DFT results

[r2SCAN] RhZn in Pm-3m: volume of the unit cell = 26.60 Å³, number of atoms in the cell = 2
[r2SCAN+rVV10] PbZr2C MAX phase: volume of the unit cell = 147.9 Å³, number of atoms in the cell = 8
[SCAN] KScSiO4 in P63: volume of the unit cell = 231.9 Å³, number of atoms in the cell = 14
[HSE06+D3] cubic zinc thioindate: volume of the unit cell = 1164 Å³, number of formula units Z = 8
[PBEsol, at 300 K with vibrations, on the crystal relaxed again in that] zircon-type lutetium(III) phosphate in No. 141: volume of the unit cell = 276.5 Å³, number of atoms in the cell = 24
[r2SCAN+D3(BJ)] PtZr3S8 in No. 164: volume of the unit cell = 258.9 Å³, number of atoms in the cell = 12, volume per atom = 21.58 Å³
[PBE] RuWNb2O8 in No. 35: volume of the unit cell (Z = 2) = 275.7 Å³
[PBEsol] L12 PbPt3 in No. 221: volume of the unit cell (4 atoms) = 67.25 Å³
[r2SCAN+rVV10] Ba4SiI3 in P2/c: volume of the unit cell = 681.9 Å³, number of atoms in the cell = 16
[r2SCAN+rVV10] Hg3BF4AsS in No. 156: volume of the unit cell = 188.9 Å³, number of formula units Z = 1
[r2SCAN] La3ZnGa3 in C2/m: volume of the unit cell = 717.6 Å³, number of formula units Z = 4
[Stillinger-Weber (force field)] ZnHgS2 in No. 122: volume of the unit cell = 357.4 Å³, number of formula units Z = 4
[rev-vdW-DF2] Y2CI2 in No. 164: volume of the unit cell (Z = 1) = 133.7 Å³
[HSE06] ReMnB8 in No. 10 (remark: doubtful): volume of the unit cell = 76.86 Å³, number of atoms in the cell = 10
[PBE] Al7Ag2Ca3 in No. 166: volume of the unit cell (hexagonal axes) = 738.7 Å³, number of formula units Z = 3
[r2SCAN] uranium diantimonide in No. 129: volume of the unit cell (6 atoms) = 167.8 Å³